Computed values

* BaSi7P10 in P1, No. 1: a model fitted to full electron-phonon transport (PBEsol, on bands fitted to HSE06's, with spin-orbit coupling) (remark: not converged) highest direction-averaged hole power factor (PF), modeled by a fit to full matrix elements 5.6 μW/(cm K²)
* CaMg5P4 in P-3m1, No. 164: a model fitted to full electron-phonon transport (PBEsol, on bands fitted to HSE06's) highest direction-averaged hole power factor (PF), modeled by a fit to full matrix elements 4.3 μW/(cm K²), maximum n-type power factor (direction-averaged, from a model fitted to full matrix elements) 16 μW/(cm K²)